Computed values

At the HSE06 level, Mg<sub>2</sub>Pb<sub>3</sub>GeSn<sub>2</sub>Se<sub>8</sub> (C2/m) shows a volume of the unit cell (Z = 2) of 827.9 Å³.

According to PET-OMAD-S (machine-learned potential), tungsten molybdenum nitride (W<sub>2</sub>MoN<sub>3</sub>) (Amm2) has a volume of the unit cell of 120.5 Å³ and a number of atoms in the cell of 12.

According to r2SCAN, intermetallic Sc<sub>2</sub>RuPt (Fm-3m) has a volume of the unit cell of 270.1 Å³ and a number of atoms in the cell of 16.

According to r2SCAN, erbium zinc germanide (Er<sub>2</sub>ZnGe<sub>3</sub>) (Pnma) has a volume of the unit cell of 485.5 Å³ and a number of formula units Z of 4.

At the PBEsol level, gallium antimonide (GaSb) (I-4m2) shows a volume of the unit cell of 91.07 Å³, a number of atoms in the cell of 4 and a volume per atom of 22.77 Å³.

According to PBE, gallium nitride (GaN) (P-6m2) has a volume of the unit cell of 20.64 Å³ and a number of atoms in the cell of 2.

According to PBE, strontium hafnium titanium oxide (Sr<sub>2</sub>HfTiO<sub>6</sub>) (P4/mmm) has a volume of the unit cell of 132.1 Å³ and a number of formula units Z of 1.

At the PET-OMat-S (machine-learned potential) level, BiNaPI (R3m) shows a volume of the unit cell (hexagonal axes, 12 atoms) of 361.2 Å³.

At the r2SCAN level, intermetallic CuAg<sub>8</sub>Ga<sub>2</sub> (C2/m) shows a volume of the unit cell of 363.7 Å³ and a number of formula units Z of 2.

At the r2SCAN level, CoInCm2O6 (P21/c) shows a volume of the unit cell of 242.4 Å³ and a number of atoms in the cell of 20.

At the r2SCAN level, InSn4Bi (C2/m) shows a volume of the unit cell of 340.6 Å³, a number of formula units Z of 2 and a volume per atom of 28.38 Å³.

At the PET-OMat-S (machine-learned potential) level, strontium magnesium zinc silicide (SrMgZnSi<sub>2</sub>) (P4/nmm) shows a volume of the unit cell (10 atoms) of 211.0 Å³ and a volume per atom of 21.10 Å³.

At the LDA level, Ag<sub>3</sub>K<sub>3</sub>AsP (R3m) shows a volume of the unit cell (hexagonal axes) of 595.4 Å³, a number of atoms in the cell of 24 and a volume per atom of 24.81 Å³.

At the r2SCAN level, lanthanum gallium germanide (La<sub>2</sub>Ga<sub>3</sub>Ge<sub>2</sub>) (C2/m) shows a volume of the unit cell (14 atoms) of 321.6 Å³.

At the PBEsol level, intermetallic Mg<sub>2</sub>CdAg<sub>3</sub>Cu<sub>2</sub> (C222) shows a volume of the unit cell (Z = 2) of 256.7 Å³.

At the r2SCAN level, barium cobalt nitride (BaCoN) (P4<sub>2</sub>/mmc) shows a volume of the unit cell of 113.6 Å³, a number of formula units Z of 2 and a volume per atom of 18.93 Å³.

According to r2SCAN+rVV10, ScBiTeO<sub>6</sub> (P-31c) has a volume of the unit cell (18 atoms) of 240.7 Å³.

At the r2SCAN level, calcium nickel antimonide (CaNi<sub>2</sub>Sb<sub>2</sub>) (I4/mmm) shows a volume of the unit cell (Z = 2) of 202.0 Å³.

According to PET-OMat-S+D3(BJ) (machine-learned potential), Bi<sub>3</sub>SbTe<sub>6</sub> (R-3m) has a volume of the unit cell (hexagonal axes, 60 atoms) of 2005 Å³.

According to PET-OMAD-S (machine-learned potential), InGaAl6N8 (Pm) has a volume of the unit cell of 178.6 Å³ and a number of formula units Z of 1.

At the r2SCAN level, magnesium silicide (MgSi<sub>23</sub>) (Pm-3n) shows a volume of the unit cell (Z = 2) of 1059 Å³.

At the HSE06 level, intermetallic CrWPt<sub>10</sub> (I4/mmm) (remark: doubtful) shows a volume of the unit cell of 361.1 Å³ and a number of atoms in the cell of 24.

At the r2SCAN+rVV10 level, potassium lithium sulfide (KLi<sub>3</sub>S<sub>2</sub>) (P4/nmm) shows a volume of the unit cell of 217.7 Å³ and a number of formula units Z of 2.

At the r2SCAN+U level, barium iron oxide (Ba<sub>2</sub>Fe<sub>6</sub>O<sub>11</sub>) (C2/m) shows a volume of the unit cell of 519.8 Å³, a number of formula units Z of 2 and a volume per atom of 13.68 Å³.

At the SevenNet-l3i5 (machine-learned potential) level, Heusler InCo<sub>2</sub>Fe shows a volume of the unit cell (16 atoms) of 214.0 Å³.

At the HSE06 level, calcium magnesium thallium chloride (CaMgTl<sub>2</sub>Cl<sub>6</sub>) (R-3) shows a volume of the unit cell (hexagonal axes, Z = 3) of 827.7 Å³.

At the PET-OMat-S (machine-learned potential) level, NiAs-type CuSn (P63/mmc) shows a volume of the unit cell of 77.63 Å³ and a number of formula units Z of 2.

At the r2SCAN+D3(BJ)-ATM level, Ag<sub>3</sub>SiTe<sub>4</sub> (I-42m) shows a volume of the unit cell (Z = 2) of 481.1 Å³.

At the PET-OMat-S (machine-learned potential) level, barium zirconium tin oxide (Ba<sub>3</sub>ZrSn<sub>2</sub>O<sub>9</sub>) (P4/mmm) shows a volume of the unit cell (15 atoms) of 223.0 Å³ and a volume per atom of 14.87 Å³.

According to LDA, Cs<sub>2</sub>H<sub>2</sub>S (I4/mmm) has a volume of the unit cell (Z = 2) of 240.7 Å³ and a volume per atom of 24.07 Å³.

At the BEEF-vdW level, barium calcium silver arsenide (BaCaAg<sub>2</sub>As<sub>2</sub>) (P-3m1) shows a volume of the unit cell of 155.9 Å³, a number of formula units Z of 1 and a volume per atom of 25.98 Å³.

At the r2SCAN+rVV10 level, Zr3VSe8 (R-3m) shows a volume of the unit cell (hexagonal axes, Z = 3) of 906.5 Å³.